Simulation summary

compound & symmetry & functional & result \\
\hline
Rh$_2$Ni$_2$GeSi & P4mm & r2SCAN meta-GGA & mean atoms-in-molecules (AIM) charge on Ni -0.14 e; mean atoms-in-molecules (AIM) charge on Rh -0.39 e; mean atoms-in-molecules (AIM) charge on Ge 0.28 e; mean atoms-in-molecules (AIM) charge on Si 0.77 e \\
AuPdCa & Imma & r2SCAN meta-GGA & mean atoms-in-molecules (AIM) charge on Ca 1.39 e; mean atoms-in-molecules (AIM) charge on Pd -0.61 e; mean atoms-in-molecules (AIM) charge on Au -0.78 e \\
TaSnS$_2$ & P6$_3$/mmc & r2SCAN meta-GGA & mean atoms-in-molecules (AIM) charge on Sn 0.41 e; mean atoms-in-molecules (AIM) charge on Ta 1.69 e; mean atoms-in-molecules (AIM) charge on S -1.05 e \\
Pt$_7$La$_2$ & R$\bar{3}$m & r2SCAN meta-GGA & mean atoms-in-molecules (AIM) charge on La 1.69 e; mean atoms-in-molecules (AIM) charge on Pt -0.48 e \\